First-principles data

Fe₂Rh₅Ir (I4/mmm) by r²SCAN -> largest spin moment within a sphere 3.33 μB, best other order less best altermagnet -252 meV per magnetic atom